Computed values

Q: What does r²SCAN give for NaInS2 [R-3m] (at 300 K)?
A: The third-order force as a percentage of the second-order force for classical thermal displacements is 22, the percentage share of four-phonon interactions in the scattering of heat-conducting phonons is 9 and the Wigner coherence term as a percentage of total κ_L is 6.

Task: estimate the r²SCAN result for BaCaAl4O8 [Imm2] (at 600 K).
Answer: third-order force as a percentage of the second-order force for classical thermal displacements 21, percentage share of four-phonon interactions in the scattering of heat-conducting phonons 15 and Wigner coherence term as a percentage of total κ_L 26

Task: estimate the r²SCAN result for BaNb4O6 [#123] (at 600 K).
Answer: third-order force as a percentage of the second-order force for classical thermal displacements 20, percentage share of four-phonon interactions in the scattering of heat-conducting phonons 16 and Wigner coherence term as a percentage of total κ_L 5

Task: estimate the r2SCAN+U result for MgNi2IrO6 [#146] (at 600 K).
Answer: third-order force as a percentage of the second-order force for classical thermal displacements 21, percentage share of four-phonon interactions in the scattering of heat-conducting phonons 6 and Wigner coherence term as a percentage of total κ_L 7

Task: estimate the r2SCAN+U result for huntite-type lanthanum ferroborate (at 300 K).
Answer: third-order force as a percentage of the second-order force for classical thermal displacements 13, percentage share of four-phonon interactions in the scattering of heat-conducting phonons 16 and Wigner coherence term as a percentage of total κ_L 13

Task: estimate the r2SCAN+U result for 12R-Ba4CeMn3O12 (at 600 K).
Answer: third-order force as a percentage of the second-order force for classical thermal displacements 21, percentage share of four-phonon interactions in the scattering of heat-conducting phonons 19 and Wigner coherence term as a percentage of total κ_L 31

Task: estimate the r2SCAN+U result for BaNiF5 [P212121] (at 300 K).
Answer: third-order force as a percentage of the second-order force for classical thermal displacements 19, percentage share of four-phonon interactions in the scattering of heat-conducting phonons 8 and Wigner coherence term as a percentage of total κ_L 18

Q: What does r2SCAN+U give for Mn3B7O13F [#161] (at 600 K)?
A: The third-order force as a percentage of the second-order force for classical thermal displacements is 15, the percentage share of four-phonon interactions in the scattering of heat-conducting phonons is 10 and the Wigner coherence term as a percentage of total κ_L is 22.

Q: What does r²SCAN give for BaAg2Hg2O4 [#125] (at 300 K)?
A: The third-order force as a percentage of the second-order force for classical thermal displacements is 22, the percentage share of four-phonon interactions in the scattering of heat-conducting phonons is 15 and the Wigner coherence term as a percentage of total κ_L is 15.

Task: estimate the r²SCAN result for CsNaHfO3 [Cmcm] (at 600 K).
Answer: third-order force as a percentage of the second-order force for classical thermal displacements 25, percentage share of four-phonon interactions in the scattering of heat-conducting phonons 20 and Wigner coherence term as a percentage of total κ_L 13

Task: estimate the r²SCAN result for Mn2AlCr3Se8 [#166] (at 300 K).
Answer: third-order force as a percentage of the second-order force for classical thermal displacements 18, percentage share of four-phonon interactions in the scattering of heat-conducting phonons 5 and Wigner coherence term as a percentage of total κ_L 2

Q: What does r2SCAN+rVV10 give for La4N2Se3 [#15] (at 300 K)?
A: The third-order force as a percentage of the second-order force for classical thermal displacements is 15, the percentage share of four-phonon interactions in the scattering of heat-conducting phonons is 8 and the Wigner coherence term as a percentage of total κ_L is 8.

Task: estimate the r2SCAN+U result for brownmillerite Sr2MnAlO5 (at 300 K).
Answer: third-order force as a percentage of the second-order force for classical thermal displacements 15, percentage share of four-phonon interactions in the scattering of heat-conducting phonons 14 and Wigner coherence term as a percentage of total κ_L 17

Task: estimate the r2SCAN+U result for MgFeSiO4 olivine (at 300 K).
Answer: third-order force as a percentage of the second-order force for classical thermal displacements 14, percentage share of four-phonon interactions in the scattering of heat-conducting phonons 8 and Wigner coherence term as a percentage of total κ_L 7

Q: What does r²SCAN give for LaIrO3 [Pnma] (at 300 K)?
A: The third-order force as a percentage of the second-order force for classical thermal displacements is 18, the percentage share of four-phonon interactions in the scattering of heat-conducting phonons is 6 and the Wigner coherence term as a percentage of total κ_L is 5.

Task: estimate the r²SCAN result for BaCa2MgSi2O8 [#147] (at 600 K).
Answer: third-order force as a percentage of the second-order force for classical thermal displacements 20, percentage share of four-phonon interactions in the scattering of heat-conducting phonons 24 and Wigner coherence term as a percentage of total κ_L 33

Task: estimate the r²SCAN result for MgZnZrO4 [#74] (at 300 K).
Answer: third-order force as a percentage of the second-order force for classical thermal displacements 17, percentage share of four-phonon interactions in the scattering of heat-conducting phonons 5 and Wigner coherence term as a percentage of total κ_L 4

Task: estimate the r2SCAN+U result for neodymium manganite [#62] (at 300 K).
Answer: third-order force as a percentage of the second-order force for classical thermal displacements 15, percentage share of four-phonon interactions in the scattering of heat-conducting phonons 4 and Wigner coherence term as a percentage of total κ_L 7

Q: What does r²SCAN give for BaAl2Ti2O8 [#147] (at 600 K)?
A: The third-order force as a percentage of the second-order force for classical thermal displacements is 22, the percentage share of four-phonon interactions in the scattering of heat-conducting phonons is 19 and the Wigner coherence term as a percentage of total κ_L is 24.

Q: What does r²SCAN give for chalcopyrite-type CuPN2 (at 600 K)?
A: The third-order force as a percentage of the second-order force for classical thermal displacements is 20, the percentage share of four-phonon interactions in the scattering of heat-conducting phonons is 27 and the Wigner coherence term as a percentage of total κ_L is 8.

Q: What does r²SCAN give for B6O [R-3m] (at 600 K)?
A: The third-order force as a percentage of the second-order force for classical thermal displacements is 16, the percentage share of four-phonon interactions in the scattering of heat-conducting phonons is 3 and the Wigner coherence term as a percentage of total κ_L is 1.

Task: estimate the r2SCAN+rVV10 result for ordered Sn0.5Ge0.5S [#26] (at 300 K).
Answer: third-order force as a percentage of the second-order force for classical thermal displacements 20, percentage share of four-phonon interactions in the scattering of heat-conducting phonons 9 and Wigner coherence term as a percentage of total κ_L 4

Q: What does r2SCAN+U give for NiAlCrO4 [P41] (at 600 K)?
A: The third-order force as a percentage of the second-order force for classical thermal displacements is 20, the percentage share of four-phonon interactions in the scattering of heat-conducting phonons is 6 and the Wigner coherence term as a percentage of total κ_L is 20.

Q: What does r²SCAN give for ordered Hg0.5Zn0.5S [#8] (at 300 K)?
A: The third-order force as a percentage of the second-order force for classical thermal displacements is 24, the percentage share of four-phonon interactions in the scattering of heat-conducting phonons is 27 and the Wigner coherence term as a percentage of total κ_L is 9.

Q: What does r²SCAN give for BaSi7P10 [P1] (at 600 K)?
A: The third-order force as a percentage of the second-order force for classical thermal displacements is 21, the percentage share of four-phonon interactions in the scattering of heat-conducting phonons is 14 and the Wigner coherence term as a percentage of total κ_L is 12.

Q: What does r2SCAN+rVV10 give for YInBr6 [C2] (at 300 K)?
A: The third-order force as a percentage of the second-order force for classical thermal displacements is 21, the percentage share of four-phonon interactions in the scattering of heat-conducting phonons is 16 and the Wigner coherence term as a percentage of total κ_L is 11.

Task: estimate the r2SCAN+rVV10 result for RhTeCl [#12] (at 300 K).
Answer: third-order force as a percentage of the second-order force for classical thermal displacements 17, percentage share of four-phonon interactions in the scattering of heat-conducting phonons 4 and Wigner coherence term as a percentage of total κ_L 1

Q: What does r²SCAN give for Ba3P6O6N8 [#147] (at 600 K)?
A: The third-order force as a percentage of the second-order force for classical thermal displacements is 18, the percentage share of four-phonon interactions in the scattering of heat-conducting phonons is 11 and the Wigner coherence term as a percentage of total κ_L is 19.

Q: What does r2SCAN+U give for ScMoO4 [#60] (at 600 K)?
A: The third-order force as a percentage of the second-order force for classical thermal displacements is 21, the percentage share of four-phonon interactions in the scattering of heat-conducting phonons is 7 and the Wigner coherence term as a percentage of total κ_L is 26.

Task: estimate the r²SCAN result for MnSc2HfS6 [#146] (at 600 K).
Answer: third-order force as a percentage of the second-order force for classical thermal displacements 27, percentage share of four-phonon interactions in the scattering of heat-conducting phonons 11 and Wigner coherence term as a percentage of total κ_L 27

Task: estimate the r2SCAN+rVV10 result for Bi2In2Te5 [P-3m1] (at 300 K).
Answer: third-order force as a percentage of the second-order force for classical thermal displacements 26, percentage share of four-phonon interactions in the scattering of heat-conducting phonons 26 and Wigner coherence term as a percentage of total κ_L 19

Task: estimate the r²SCAN result for ErScS3 [Pnma] (at 600 K).
Answer: third-order force as a percentage of the second-order force for classical thermal displacements 23, percentage share of four-phonon interactions in the scattering of heat-conducting phonons 23 and Wigner coherence term as a percentage of total κ_L 34